tetragonal sodium aluminate (NaAlO2) [I-42d], F incorporated on the O sublattice (FO)
functional: a hydrogen-like model (on r2SCAN's band mass)
remark: a hydrogen-like estimate
HSE06 dopant donor ionization energy EC − ED: 0.15 eV
deepest defect level from the nearest band edge (HSE06): 0.15 eV